PBE+U run on Na2Fe3O5 (space group No. 164) (remark: the magnetic order is undecided) finished: total magnetic moment per atom = 0.4 μ_B/atom
hybrid DFT (HSE06) run on AgBaN (space group No. 131) finished: total magnetic moment per atom = 0.0 μ_B/atom
DFT (PBEsol) run on La4Gd2Pb2C (space group No. 139) finished: total magnetic moment per atom = 0.0 μ_B/atom
r²SCAN+rVV10 run on K2B4O7 (space group No. 2) finished: total magnetic moment per atom = 0.0 μ_B/atom
r²SCAN+rVV10 run on Sn3(BO3)F3 (space group No. 146) finished: total magnetic moment per atom = 0.0 μ_B/atom
DFT (PBEsol) run on ThSnSe (space group No. 139) finished: total magnetic moment per atom = 0.0 μ_B/atom
DFT (r2SCAN) run on RaBa2O2Te (space group No. 71) finished: total magnetic moment per atom = 0.0 μ_B/atom
r²SCAN+U run on Li4Ba7Co4O17 (space group P-43m) finished: total magnetic moment per atom = 0.0 μ_B/atom
DFT (r2SCAN) run on ordered Cs0.5Rb0.5Au (space group No. 225) finished: total magnetic moment per atom = 0.0 μ_B/atom
r²SCAN+D4 run on GeI2Br (space group No. 12) finished: total magnetic moment per atom = 0.0 μ_B/atom
r²SCAN+U run on FeOCl (space group I41md) finished: total magnetic moment per atom = 0.0 μ_B/atom
r²SCAN+rVV10 run on LiTe2 (space group P-3m1) finished: total magnetic moment per atom = 0.0 μ_B/atom